DFT results

Calculations on a neutral nitrogen monovacancy in Hf3C2N (P-3m1) (nitrogen chemical potential at its upper limit) with DFT (r2SCAN) yield a defect formation energy of 3.54 eV.
With r2SCAN+rVV10, we obtain for a neutral sulfur monovacancy in Cd2SeS (I-42d) (sulfur chemical potential at its upper limit) a defect formation energy of 2.95 eV.
With DFT (r2SCAN), we obtain for a neutral rubidium monovacancy in rubidium thallium sulfide (RbTlS) (C2/m) (36-atom simulation cell, with respect to the elemental phases) a defect formation energy of 2.64 eV.
Calculations on neutral antisite platinum on the zinc sublattice (site 2 of 2) in intermetallic NbPt12Zn3 (P4/mmm) (32-atom simulation cell, with respect to the elemental phases) with r2SCAN+SOC (remark: doubtful: it includes the strain energy of another functional's geometry) yield a defect formation energy of 1.55 eV.
With DFT (PBEsol), we obtain for a neutral O interstitial in Co5NiSe8 (I-4m2) (28-atom cell, from the pure elements) a defect formation energy of 0.16 eV.
With DFT (r2SCAN), we obtain for a neutral arsenic monovacancy in Y4AsSe3 (Pm-3m) (arsenic chemical potential at its upper limit) a defect formation energy of 4.10 eV.
Calculations on a neutral iodine monovacancy in cesium vanadium iodide (CsVI3) (P6_3/mmc) (30-atom simulation cell, with respect to the elemental phases) with DFT (PBEsol) (remark: not the ground state) yield a defect formation energy of 2.85 eV.
With DFT (PBEsol), we obtain for neutral antisite tellurium on the lead sublattice in lead cadmium telluride (Pb2CdTe3) (Immm) (30-atom simulation cell, with respect to the elemental phases) a defect formation energy of 1.46 eV.